Simulation summary

CaNaAuGeS₄ (space group C2, no. 5), (010)-plane biaxial strain: -1.5% / HSE06 / largest Ca–ligand distance in the first coordination shell 3.608 Å / relative change in the (010) interplanar spacing 1.025 %